crystal  symmetry  method  result
Y3O3BrCl2  Cmme  r2SCAN+D4  unit-cell volume 664.9 Å³; number of formula units Z 4
intermetallic Sc7Co8Sn7  #146  DFT (r2SCAN)  volume of the unit cell (hexagonal axes) 1256 Å³; number of atoms in the cell 66; volume per atom 19.03 Å³
Ru5GeSi2  #10  MACE-MPA-0 (machine-learned potential)  cell volume V 215.1 Å³; number of formula units Z 2; volume per atom 13.45 Å³
AgAlGeO4  #5  DFT (r2SCAN)  unit cell volume (Z = 6) 600.9 Å³
SrFe9Ge4  I4/mcm  DFT (PBE)  volume of the unit cell (56 atoms) 789.0 Å³; volume per atom 14.09 Å³
intermetallic ZrZnAl2  #123  DFT (PBEsol)  unit cell volume (4 atoms) 65.82 Å³
samarium osmium boride SmOs2B2  #70  DFT (r2SCAN)  volume of the conventional unit cell (Z = 8) 594.0 Å³
titanium cobalt germanide TiCoGe  #186  DFT (PBEsol)  cell volume (6 atoms) 81.26 Å³
δ-TiCu  P4/mmm  vdW-DF-cx  conventional cell volume 27.56 Å³; number of formula units Z 1
intermetallic WRh2Al  #123  DFT (PBEsol)  volume of the conventional unit cell (Z = 1) 55.05 Å³
Na4ZnAsP  R3m  hybrid DFT (HSE06)  cell volume (hexagonal axes, Z = 3) 549.9 Å³
Be4TeO7  F-43m  DFT (PBEsol)  unit cell volume 439.8 Å³; number of atoms in the cell 48
InGaSbAs  #160  DFT (PBE)  volume of the conventional unit cell (hexagonal axes) 360.8 Å³; number of atoms in the cell 12
antimony selenide (Sb2Se3)  #43  hybrid DFT (HSE06)  unit cell volume (40 atoms) 1254 Å³; volume per atom 31.36 Å³
magnesium lead tin selenide Mg2PbSnSe4  #10  DFT (PBEsol)  cell volume (Z = 1) 192.0 Å³; volume per atom 24.00 Å³
potassium cadmium iodide KCdI3  #221  DFT (PBEsol)  volume of the unit cell 201.2 Å³; number of atoms in the cell 5